Compound & Space group & Method & Mean plasma frequency [eV] \\
\hline
CaPt2Zn4 & No. 136 & r2SCAN, from the Fermi surface & 5.88 \\
KLaNi4P4 & No. 129 & r2SCAN, from the Fermi surface & 3.99 \\
FKNbO2 & No. 123 & r2SCAN, from the Fermi surface & 3.64 \\
N2Y3 & No. 166 & r2SCAN, from the Fermi surface & 2.88 \\